Na3U2NpN6 (C2/m) by r2SCAN → net spin moment 0.33 Bohr magnetons per atom
Sb2B4O8(C2O4) (P-1) by r²SCAN+rVV10 → net spin moment 0.00 Bohr magnetons per atom
ScZrCoZn (P4mm) by r2SCAN → net spin moment 0.00 Bohr magnetons per atom
Al5Rh(BO3)6 (P-3) by r2SCAN → net spin moment 0.00 Bohr magnetons per atom
FePd3Ni4 (I4/mmm) by HISS → net spin moment 0.95 Bohr magnetons per atom
LuScMn2Ru2Si4 (C222) by optB88-vdW → net spin moment 0.54 Bohr magnetons per atom
Co2WGa (P4/mmm) by r2SCAN → net spin moment 0.00 Bohr magnetons per atom
In2Ge (P-3) by r2SCAN → net spin moment 0.00 Bohr magnetons per atom
Fe4B3 (C2/c), +1.5% shear strain between [001] and [010] by PBEsol → net spin moment 0.89 Bohr magnetons per atom
Mn5Mo2 (I4/mmm) by HSE06 → net spin moment 2.97 Bohr magnetons per atom
LiSn2As2 (R3m) by rev-vdW-DF2 → net spin moment 0.00 Bohr magnetons per atom
Ni16OS15 (P-6m2) by r2SCAN → net spin moment 0.00 Bohr magnetons per atom